## aluminium nitride, complex formed by Si at the Al position and Zn at the Al position
DFT-r2SCAN results
binding energy E$_{b}$ ((Si$_{Al}$-Zn$_{Al}$)$^{+}$ formed from Si$_{Al}^{+}$ + Zn$_{Al}^{0}$, positive if bound): 0.19 eV
binding energy E$_{b}$ ((Si$_{Al}$-Zn$_{Al}$)$^{0}$ formed from Si$_{Al}^{+}$ + Zn$_{Al}^{-}$, positive if bound): 0.65 eV

## bixbyite In2O3 (space group Ia-3), vacancy of In next to interstitial H
DFT-r2SCAN results
binding energy E$_{b}$ ((V$_{In}$-H$_{i}$)$^{2-}$ formed from V$_{In}^{3-}$ + H$_{i}^{+}$, positive if bound): 2.64 eV

## β-trisilicon tetranitride, complex formed by Ge at the Si position and P at the Si position
PBE0 results
binding energy E$_{b}$ ((Ge$_{Si}$-P$_{Si}$)$^{+}$ formed from Ge$_{Si}^{0}$ + P$_{Si}^{+}$, positive if bound): 0.06 eV
binding energy E$_{b}$ ((Ge$_{Si}$-P$_{Si}$)$^{-}$ formed from Ge$_{Si}^{0}$ + P$_{Si}^{-}$, positive if bound): 0.18 eV

## cubic yttrium(III) oxide (space group Ia$\bar{3}$), complex formed by the O self-interstitial and the O self-interstitial
DFT-HSE06 results
remark: O_i–O_i(-4) is lower with its parts further apart
binding energy E$_{b}$ ((O$_{i}$-O$_{i}$)$^{4-}$ formed from O$_{i}^{2-}$ + O$_{i}^{2-}$, positive if bound): -1.29 eV

## wurtzite GaN (space group P63mc), As on N's site next to interstitial H
DFT-HSE06 results
binding energy E$_{b}$ (Fermi level at the valence band maximum, positive if bound): -0.32 eV
binding energy E$_{b}$ (Fermi level in the middle of the gap, positive if bound): 0.09 eV
binding energy E$_{b}$ (Fermi level at the conduction band minimum, positive if bound): 0.41 eV
binding energy E$_{b}$ (neutral pair from neutral constituents, positive if bound): 0.09 eV

## wurtzite beryllium monoxide, complex formed by B at the Be position and B at the Be position
DFT-HSE06 results
remark: B_Be–B_Be(-6) has rearranged away from the named sites; some electrons of B_Be–B_Be(-6) may be the host's own; B_Be–B_Be(-6) may not be converged
binding energy E$_{b}$ ((B$_{Be}$-B$_{Be}$)$^{6-}$ formed from B$_{Be}^{3-}$ + B$_{Be}^{3-}$, positive if bound): 1.42 eV

## 2H-molybdenum(IV) sulfide, complex formed by P at the S position and Ti at the Mo position
DFT-HSE06 results
remark: P_S–Ti_Mo(-3) may not be converged
binding energy E$_{b}$ ((P$_{S}$-Ti$_{Mo}$)$^{3-}$ formed from P$_{S}^{-}$ + Ti$_{Mo}^{2-}$, positive if bound): -1.33 eV

## HfSiO4 (space group I41/amd), P on Si's site next to Y on Hf's site
DFT-HSE06 results
binding energy E$_{b}$ (Fermi level at the valence band maximum, positive if bound): 0.19 eV
binding energy E$_{b}$ (Fermi level in the middle of the gap, positive if bound): 0.49 eV
binding energy E$_{b}$ (neutral pair from neutral constituents, positive if bound): 6.85 eV